Calculated properties

## Cd₆Se₂STe₃ (space group P31m, no. 157)
PET-OMat-S (machine-learned potential) results
volume of the unit cell: 388.4 Å³
number of atoms in the cell: 12